CoBaF₄ (I4/mcm)
functional: r²SCAN+U
Bader volume averaged over Ba sites: 23.4 Å3
Bader volume averaged over Co sites: 12.0 Å3
Bader volume averaged over F sites: 15.8 Å3

IrW₃Ta₄ (Pmmm)
functional: DFT-r2SCAN
Bader volume averaged over Ta sites: 14.1 Å3
Bader volume averaged over W sites: 18.6 Å3
Bader volume averaged over Ir sites: 20.9 Å3